{"compound": "junction between La0.5Bi0.5Al0.5Lu0.5O3 and LaGaO3, pseudomorphic on SrTiO3(001)", "method": "a dielectric-dependent hybrid+SOC", "remark": "this method failed a lab check: barrier for electrons", "electron barrier from the first layer into the second [eV]": 1.110}
{"compound": "junction between Mg0.625Cd0.375Te and CdTe, pseudomorphic on CdTe(110)", "method": "HSE06+SOC", "electron barrier from the first layer into the second [eV]": -0.538, "hole barrier from the first layer into the second [eV]": -0.400, "calculated first layer's gap [eV]": 2.204, "calculated second layer's gap [eV]": 1.266}
{"compound": "junction between In0.375Al0.375Ga0.25As0.6875P0.3125 and In0.125Ga0.875As0.8125P0.1875, pseudomorphic on GaAs0.6875Sb0.3125(001)", "method": "HSE06+SOC", "electron barrier from the first layer into the second [eV]": -0.291, "hole barrier from the first layer into the second [eV]": -0.325, "calculated first layer's gap [eV]": 1.596, "calculated second layer's gap [eV]": 0.980}
{"compound": "junction between InSb0.375As0.625 and In0.625Al0.375As0.3125Sb0.6875, pseudomorphic on GaSb(001)", "method": "HSE06+SOC", "remark": "a layer has next to no gap", "electron barrier from the first layer into the second [eV]": 0.667, "hole barrier from the first layer into the second [eV]": 0.005, "calculated first layer's gap [eV]": 0.022, "calculated second layer's gap [eV]": 0.694}
{"compound": "junction between Ge0.71875Si0.28125 and Ge, pseudomorphic on Ge0.71875Si0.28125(001)", "method": "HSE06+SOC", "electron barrier from the first layer into the second [eV]": 0.062, "hole barrier from the first layer into the second [eV]": -0.292, "calculated first layer's gap [eV]": 0.931, "calculated second layer's gap [eV]": 0.702}
{"compound": "junction between In0.1875Ga0.8125As0.3125Sb0.6875 and In0.1875Al0.8125As0.125Sb0.875, pseudomorphic on InAs(001)", "method": "HSE06+SOC", "electron barrier from the first layer into the second [eV]": 0.771, "hole barrier from the first layer into the second [eV]": 0.261, "calculated first layer's gap [eV]": 0.340, "calculated second layer's gap [eV]": 1.37}
{"compound": "Mg0.125Cd0.25Zn0.625O/ZnO on ZnO(0001)", "method": "HSE06+SOC", "electron barrier from the first layer into the second [eV]": 0.390, "calculated first layer's gap [eV]": 2.053, "calculated second layer's gap [eV]": 2.472}
{"compound": "junction between β-AlGa0.5In0.5O3 and β-Ga2O3, pseudomorphic on β-Ga2O3(001)", "method": "a dielectric-dependent hybrid+SOC", "electron barrier from the first layer into the second [eV]": -0.167, "calculated first layer's gap [eV]": 5.14, "calculated second layer's gap [eV]": 5.04}
{"compound": "junction between Ga0.3125Al0.6875N and Ga0.4375Al0.5625N, pseudomorphic on GaN(0001)", "method": "HSE06+SOC", "electron barrier from the first layer into the second [eV]": -0.171, "calculated first layer's gap [eV]": 4.447, "calculated second layer's gap [eV]": 4.217}
{"compound": "junction between ZnTe and Cd0.875Zn0.125Se, pseudomorphic on ZnTe(001)", "method": "HSE06+SOC", "electron barrier from the first layer into the second [eV]": -1.329, "hole barrier from the first layer into the second [eV]": 0.771, "calculated first layer's gap [eV]": 1.989, "calculated second layer's gap [eV]": 1.431}
{"compound": "In0.625Al0.375As/In0.5625Al0.4375As0.75Sb0.25 on In0.5Ga0.5As(001)", "method": "HSE06+SOC", "electron barrier from the first layer into the second [eV]": 0.142, "hole barrier from the first layer into the second [eV]": -0.308, "calculated first layer's gap [eV]": 1.154, "calculated second layer's gap [eV]": 0.988}
{"compound": "junction between Hg0.25Cd0.6875Mg0.0625Se0.4375Te0.5625 and Zn0.4375Cd0.5625S0.5625Se0.0625Te0.375, pseudomorphic on GaSb(001)", "method": "HSE06+SOC", "electron barrier from the first layer into the second [eV]": 0.401, "hole barrier from the first layer into the second [eV]": 0.287, "calculated first layer's gap [eV]": 0.747, "calculated second layer's gap [eV]": 1.434}
{"compound": "junction between In0.25Ga0.75As0.1875Sb0.8125 and In0.1875Al0.75Ga0.0625As0.125Sb0.875, pseudomorphic on GaSb(001)", "method": "HSE06+SOC", "electron barrier from the first layer into the second [eV]": 0.764, "hole barrier from the first layer into the second [eV]": 0.286, "calculated first layer's gap [eV]": 0.335, "calculated second layer's gap [eV]": 1.39}
{"compound": "junction between NaSbO3 and PbTiO3, pseudomorphic on K0.5Na0.5NbO3(001)", "method": "a dielectric-dependent hybrid+SOC", "remark": "this method failed a lab check: barrier for electrons", "electron barrier from the first layer into the second [eV]": 1.22}
{"compound": "junction between Ga0.3125In0.6875As and InP0.625As0.375, pseudomorphic on InP(001)", "method": "HSE06+SOC", "electron barrier from the first layer into the second [eV]": 0.232, "hole barrier from the first layer into the second [eV]": 0.246, "calculated first layer's gap [eV]": 0.477, "calculated second layer's gap [eV]": 0.956}
{"compound": "junction between Si0.15625Ge0.78125Sn0.0625 and Ge, pseudomorphic on Ge(001)", "method": "HSE06+SOC", "electron barrier from the first layer into the second [eV]": -0.035, "hole barrier from the first layer into the second [eV]": -0.025, "calculated first layer's gap [eV]": 0.776, "calculated second layer's gap [eV]": 0.716}
{"compound": "junction between In0.375Al0.1875Ga0.4375As and In0.6875Ga0.3125As0.5P0.5, pseudomorphic on InP(001)", "method": "HSE06+SOC", "electron barrier from the first layer into the second [eV]": -0.102, "hole barrier from the first layer into the second [eV]": 0.122, "calculated first layer's gap [eV]": 0.926, "calculated second layer's gap [eV]": 0.945}